First-principles data

intermetallic TaV2Ni6Mg3 (Cmmm) by HISS+SOC → density of states N(E) averaged over approximately EF ± 0.4 eV 0.381 states/eV per atom
intermetallic TiAg2Zn4 (Cmmm) by r2SCAN → crystal density 8.02 g cm⁻³
Cu(IO3)2 (copper iodate) (P21/m), (1 0 3) surface plane, I termination above IO3 (out of Cu2I2O6), 2 O, I, O (out of 3 O), Cu2IO3 (out of Cu2I2O6), 2 O, O and I by r2SCAN+rVV10 → local magnetic moment of the topmost Cu atoms 0.66 μB
La6PdTe5 (C2/m) by r2SCAN+rVV10 (remark: metallic, and in good metals electrons carry most of the heat) → Pugh ratio (K/G) 2.20, longitudinal wave velocity 3.76 km/s, speed of sound (transverse waves) 2.00 km/s, average sound velocity 2.23 km/s, Debye temperature 208 K, κ_min 0.42 W/mK
intermetallic Ru2Cu7Al3 (I-4m2), (001) in-plane biaxial strain of +2% by PBEsol+DMFT → long-time d-shell moment in the paramagnet (maximum over sites) 0.288 μB, largest unscreened (instantaneous) d-shell local moment 1.462 μB, quasiparticle mass enhancement 1.199
Pm2TbYN4 (promethium terbium yttrium nitride) (P2/m) by r2SCAN (remark: 4f levels left out) → hull distance 13 meV per atom, crystal density 7.85 g cm⁻³
MgZn4SSe4 (I-4m2) by GW (G0W0@HSE06) → calculated band gap Eg 3.14 eV
BaSe2Te (P-421m) by HSE06 → lattice parameter a 7.549 angstrom, c 4.218 angstrom, crystal density 5.843 g cm⁻³, average distance from each atom to its closest neighbor 2.779 angstrom, Ba–neighbour distance averaged over the 14 closest atoms 3.667 angstrom
rock-salt zirconium mononitride by WC → density of states N(E) averaged over approximately EF ± 0.4 eV 0.317 states/eV per atom
Mg2V2O7 (magnesium pyrovanadate) (P-1), (001) in-plane biaxial strain of -1.5% by r2SCAN (remark: doubtful) → direction-averaged hole mass mh (harmonic mean) 2.567 m_e
intermetallic BaMgAu2Al2 (P-3m1) by r2SCAN → second-order elastic constant C11 136 GPa, second-order elastic constant C12 56.2 GPa, second-order elastic constant C13 28.2 GPa, second-order elastic constant C33 104 GPa, second-order elastic constant C44 23.5 GPa, second-order elastic constant C14 0.7 GPa
AgPt2Te3 (silver platinum telluride) (P-3m1) by r2SCAN → average Bader volume of Ag 21.2 Å³, average Bader volume of Pt 21.9 Å³, average Bader volume of Te 27.5 Å³